First-principles data

HSE06 gives scandium replacing zirconium (Sc(Zr)) in Hf3ZrBi2P2 (P3m1) (1-in-4 replacement) a density of states within about 0.4 eV of the Fermi energy of 0.287 states/eV per atom.